According to r2SCAN+U, K₃Np(PO₄)₂ (space group P2₁/m) has a site-resolved magnetic moment (Np) of 3.48 Bohr magnetons.
According to r2SCAN+rVV10, Eu3HgO (space group Pm-3m) has a site-resolved magnetic moment (Eu) of 6.72 Bohr magnetons, a site-resolved magnetic moment (Hg) of 0.23 Bohr magnetons and a site-resolved magnetic moment (O) of -0.09 Bohr magnetons.